At the r2SCAN level, CuSnF$_{6}$ (#2) shows a vibrational Helmholtz free energy at 50 K of 52 meV/atom, a vibrational Helmholtz free energy at 100 K of 49 meV/atom, a vibrational Helmholtz free energy at 200 K of 37 meV/atom, a vibrational Helmholtz free energy at 298 K of 15 meV/atom, a vibrational Helmholtz free energy at 600 K of -90 meV/atom and a vibrational Helmholtz free energy at 1000 K of -286 meV/atom.
According to r2SCAN with HSE06 band edges, C replacing P in IrPTe (#61) (at the defect's most favorable μ limit) (remark: further charges may be stable) has a defect formation energy with E$_{F}$ halfway between the VBM and CBM of 3.27 eV.